Computed values

According to r²SCAN, Ba$_2$CuPt$_4$Sb$_3$ in P$\bar{4}$m2 has a theoretical density of 10.7 g/cm^3.
According to r²SCAN, Be on In's site next to S on P's site in zinc-blende InP in F-43m has an E$_{bind}$ (Be$_\text{In}^{1-}$ + S$_\text{P}^{1+}$ → (Be$_\text{In}$–S$_\text{P}$)$^{0}$, positive = bound) of 0.35 eV.
At the OFR2 level, VAu2 in C2/m shows a near-Fermi-level density of states (DOS, window half-width ≈ 0.4 eV) of 0.832 states/eV per atom.
At the r2SCAN+rVV10 and r2SCAN level, BaCdS$_2$ in Pnma shows a wavenumber ν̃ of the most intense IR line of 209 cm⁻¹, an integrated IR intensity (strongest peak) of 265 km/mol, a total IR intensity of 1459 km/mol and a largest ω$_{LO}$ among the polar modes of 319 cm⁻¹.
According to G0W0@r2SCAN, Cu$_2$LiSb in I4/mmm has a hot-electron lifetime at 2 eV (G0W0) of 12.3 fs, an electron IMFP at 2 eV (G0W0) of 9.6 nm, an electron IMFP at 5 eV (G0W0) of 3.5 nm, an inelastic lifetime τ of 2 eV holes in the G0W0 approximation of 14.8 fs and a hole IMFP at 2 eV (G0W0) of 10.7 nm.
According to GGA-PBEsol, Hf4PdPt3Ge4 in P-43m (remark: without LO-TO splitting) has an ω$_{max}$(Γ) of 212 cm⁻¹.
As measured, BeTe (F-43m) has a band gap of 2.8 eV. According to MGGAC, NiAs-type BeTe has a calculated bandgap of 0.0 eV.
According to r2SCAN+rVV10 shifted to the HSE06 gap, BrClCsH in Ima2 has a direct absorption edge (α = 1 μm⁻¹) of 6.02 eV, a calculated onset–gap separation (E$_{onset}$ − E$_{gap}$) of 0.16 eV, a direct absorption edge (α = 10 μm⁻¹) of 6.77 eV, a linear absorption coefficient (direct transitions, 589 nm) of 0.00 per μm and an ideal solar conversion efficiency of a 0.5 micron thick PV cell without phonon-assisted absorption of 0.0 %.
According to r2SCAN+rVV10 with HSE06 band edges, CaMg$_2$As$_2$(0001) deposited on CsH(100) has a valence band step from the substrate to the film of 1.91 eV and a conduction band step from the substrate to the film of 0.53 eV.
According to r²SCAN, C$_3$MnS$_6$Ta$_6$ in C2/m has a magnetic moment of 0.0 μB/atom.
At the r2SCAN+U shifted to the HSE06 gap level, Fe$_7$O$_{15}$Ti$_3$ in Cc shows a calculated onset–gap separation (E$_{onset}$ − E$_{gap}$) of 0.20 eV, a direct absorption edge (α = 10 μm⁻¹) of 2.68 eV, a linear absorption coefficient (direct transitions, 589 nm) of 1.3 per μm and an ideal solar conversion efficiency of a 0.5 micron thick PV cell without phonon-assisted absorption of 25.7 %.
At the r²SCAN level, Al$_2$BaGe$_2$ in I4/mmm shows an imaginary dielectric function ε$_2$ (interband only) at 0.5 eV of 12, an imaginary dielectric function ε$_2$ (interband only) at 0.75 eV of 5.9, an imaginary dielectric function ε$_2$ (interband only) at 1 eV of 5.2, an imaginary dielectric function ε$_2$ (interband only) at 1.25 eV of 5.6, an imaginary dielectric function ε$_2$ (interband only) at 1.5 eV of 5.3 and an imaginary dielectric function ε$_2$ (interband only) at 2 eV of 7.5.
According to r²SCAN, CsUNpO6 in Imma has a magnitude of the Np spin magnetic moment with spin-orbit coupling of 1.58 μ_B.
At the BEEF-vdW level, MnNb$_2$Si$_2$ in P4/mbm (remark: not the ground state) shows a magnetic moment of 0.5 μB/atom.
According to r²SCAN, Rh$_4$Te$_4$Zr$_3$ in P$\bar{4}$3m has a modulus of rigidity of 46 GPa and a Young's modulus E of 122 GPa.
At the r²SCAN level, CuIn$_3$Y$_2$ in Cm shows a magnetic moment of 0.1 μB/atom.